Simulation summary

compound & space group & functional & remark & result \\
\hline
cubic gold monosulfide & Fm-3m & r²SCAN+D3(BJ) & doubtful & ΔE (vs. P21/c phase) 214.7 meV/atom \\
orthorhombic lanthanum monogermanide & Cmcm & DFT (r2SCAN) & - & root-mean-square displacement of La along one axis at 298 K 0.087 angstrom; root-mean-square displacement of Ge along one axis at 298 K 0.096 angstrom \\
cubic iridium(110)/orthorhombic LaAsTe(001) & - & r²SCAN+rVV10 & - & shortest film–substrate distance 2.48 angstrom; interface dipole potential step ΔV 1.33 eV \\
orthorhombic HfZr2In3 & Cmmm & DFT (r2SCAN) & - & Hf 5d projected DOS at the Fermi level (states/eV per Hf atom) 0.90; Zr 4d projected DOS at the Fermi level (states/eV per Zr atom) 0.89; In 5s projected DOS at the Fermi level (states/eV per In atom) 0.024; In 5p projected DOS at the Fermi level (states/eV per In atom) 0.17 \\